{"compound": "BaCuP", "space_group": "P6_3/mmc", "method": "r2SCAN+rVV10", "unit-cell volume (Z = 2) [Å³]": 137.9}
{"compound": "NaAlTe2", "space_group": "Pna2_1", "method": "DFT (PBE)", "unit-cell volume (16 atoms) [Å³]": 566.4, "volume per atom [Å³]": 35.40}
{"compound": "Y4Ta12O35S", "space_group": "P1", "method": "r2SCANh", "unit-cell volume [Å³]": 649.0, "number of atoms in the cell": 52}
{"compound": "LiZnIn2", "space_group": "R-3m", "method": "r2SCAN+D4", "unit-cell volume (hexagonal axes, Z = 3) [Å³]": 245.7, "volume per atom [Å³]": 20.48}
{"compound": "MgCuSn", "space_group": "F-43m", "method": "MS2", "unit-cell volume [Å³]": 232.6, "number of formula units Z": 4}
{"compound": "La2IrRhB2N2", "space_group": "P-4m2", "method": "DFT (PBEsol)", "unit-cell volume [Å³]": 110.5, "number of atoms in the cell": 8, "volume per atom [Å³]": 13.81}
{"compound": "W3MoS3Se5", "space_group": "Cm", "method": "PET-OMAD-S+D3(BJ) (machine-learned potential)", "unit-cell volume [Å³]": 430.3, "number of atoms in the cell": 24}
{"compound": "CsMg2Be2As3", "space_group": "Pmmm", "method": "DFT (PBEsol)", "unit-cell volume [Å³]": 181.1, "number of formula units Z": 1}